Calculated properties

crystal	symmetry	case	method	remark	result
Mg2HF3	Amm2	-	r²SCAN	-	convex hull distance ΔE$_{hull}$ 14 meV atom⁻¹; cohesive energy 4.33 eV per atom; density 2.76 g cm⁻³
LiMgInO3	Imm2	-	r²SCAN	-	d$_{NN}$(Mg–O) 2.11 angstrom; d$_{NN}$(Li–O) 2.13 angstrom; d$_{NN}$(In–O) 2.14 angstrom
cesium lithium bromide (CsLi$_{2}$Br$_{3}$)	Pbcn	-	r2SCAN+rVV10	-	m$_{e}$*[010] 0.36 m_0; electron effective mass along a 0.36 m_0; electron mass parallel to the c-axis 0.38 m_0
MgSeO$_{3}$·2H$_{2}$O	P2$_{1}$/c	positive charge carriers (holes)	r2SCAN + spin-orbit coupling	The holes are so heavy that they may hop rather than move in bands, which the calculation assumes	maximum PF/τ at 300 K 5.7 ×10¹⁰ W/(m K² s)
I-42d AgGaSe2(101) on I-42d CdSiAs2(101), fit 2	-	-	r2SCAN+rVV10 with HSE06 band edges	this method missed its lab check	valence band offset E$_{v}$(AgGaSe$_{2}$) − E$_{v}$(CdSiAs$_{2}$) -0.81 eV; conduction band offset E$_{c}$(AgGaSe$_{2}$) − E$_{c}$(CdSiAs$_{2}$) -0.88 eV
Ge$_{0.756}$Mg$_{0.244}$Te	R3m	disordered solid solution	r2SCAN+rVV10	-	mixing energy 23.5 meV atom⁻¹; interaction parameter Ω 0.255 eV per shared site; density 5.83 g cm⁻³; excess volume relative to Vegard's law -0.2 %
Ga$_{2}$PtIrCo$_{2}$Mn$_{2}$	P-4m2	-	r²SCAN	-	magnitude of e²qQ/h at the Ga site 6.43 MHz; position of the highest-frequency peak in the gallium NQR spectrum 3.63 MHz
CaGa2As2	P63/mmc	(0001) surface, ending in Ga over As, from the bulk band edges	HSE	-	surface IP 4.1 eV
W$_{3}$S$_{2}$Se$_{4}$	P3m1	+0.5% uniaxial strain along [11-20]	r2SCAN+D3(BJ)	-	directionally averaged hole effective mass (harmonic mean) 0.838 m_0; elastic strain energy 0.293 meV atom⁻¹; longitudinal stress in uniaxial tension (+) or compression (−) 1.003 GPa
Mg-Zn-In compound Mg$_{6}$ZnIn$_{2}$	P4$_{2}$/mnm	-	r²SCAN	-	mean atomic volume 21 Å3/atom
Rb2MnBr6	Fm-3m	-	r2SCAN+U+rVV10	-	largest spin magnetic moment in an atom-centered sphere 3.56 Bohr magnetons
cesium potassium copper arsenide (CsK$_{2}$Cu$_{3}$As$_{2}$)	R-3m	at 8 GPa	r²SCAN	-	lowest optical-branch frequency at the BZ center (negative for an imaginary mode) 82.97 cm-1